CoVOF5 (P31) by PBE+U → cell volume 327.8 Å³, number of formula units Z 3, volume per atom 13.66 Å³
W4Cr3ReSn4 (Amm2, #38) by DFT (r2SCAN) → cell volume 416.7 Å³, number of atoms in the cell 24
Ta3Mo(PO4)6 (R3) by r2SCAN+U → cell volume (hexagonal axes) 1458 Å³, number of formula units Z 3, volume per atom 14.29 Å³
ordered In0.75Sc0.25N (Pc, #7) by DFT (r2SCAN) → cell volume 245.6 Å³, number of atoms in the cell 16
Pb6ZnS2Se5 (R3m, #160) by hybrid DFT (HSE06) → cell volume (hexagonal axes, Z = 3) 1474 Å³
ZrIr2Pt (P4/mmm, #123) by DFT (r2SCAN) → cell volume (4 atoms) 62.64 Å³
Hg3PbTe4 (Pm-3m) by DFT (PBEsol) → cell volume 229.9 Å³, number of atoms in the cell 8, volume per atom 28.73 Å³
wurtzite InSb by r2SCAN+D4 → cell volume 139.3 Å³, number of atoms in the cell 4
FePt3Pd3 (Cm, #8) by DFT (PBEsol) → cell volume 201.8 Å³, number of atoms in the cell 14
BaZrAl4Ge4 (P2/m, #10) by vdW-DF-C09 → cell volume 216.4 Å³, number of formula units Z 1, volume per atom 21.64 Å³
TaSe2 (P63/mmc, #194) by optB88-vdW → cell volume (6 atoms) 138.1 Å³
InAl3As2Sb2 (Cm) by hybrid DFT (HSE06) → cell volume 437.0 Å³, number of formula units Z 2
LiFeSe2 (Cm, #8) by r2SCAN+rVV10 → cell volume (Z = 6) 544.6 Å³
B3AlPSb3 (R3m, #160) by hybrid DFT (HSE06) → cell volume (hexagonal axes, 24 atoms) 446.3 Å³
MnNi2Cu (P4/mmm, #123) by DFT (PBE) → cell volume (4 atoms) 46.64 Å³
Sr2Pd6CuAg3 (P-6m2) by BEEF-vdW → cell volume 244.3 Å³, number of formula units Z 1, volume per atom 20.36 Å³
RbLiTi4O8 (F-43m, #216) by DFT (PBE) → cell volume 699.0 Å³, number of formula units Z 4, volume per atom 12.48 Å³
KMg2F5 (P-62m, #189) by DFT (r2SCAN) → cell volume 111.0 Å³, number of formula units Z 1, volume per atom 13.88 Å³
ScAl2N3 (Amm2, #38) by hybrid DFT (HSE06) → cell volume (Z = 4) 263.8 Å³
Gd2Ni3B6 (Cmmm) by DFT (r2SCAN) → cell volume 234.3 Å³, number of formula units Z 2, volume per atom 10.65 Å³
InAl3SbAs3 (Pm, #6) by DFT (r2SCAN) → cell volume 206.0 Å³, number of formula units Z 1
ordered W0.5Mo0.5Si2C3 (P3m1, #156) by MACE-MPA-0 (machine-learned potential) → cell volume 134.8 Å³, number of atoms in the cell 12
Au4In7Sn (P-43m, #215) by r2SCAN+SOC → cell volume 282.2 Å³, number of formula units Z 1
CaCoRuSiGe (P4mm, #99) by DFT (r2SCAN) → cell volume (Z = 4) 328.9 Å³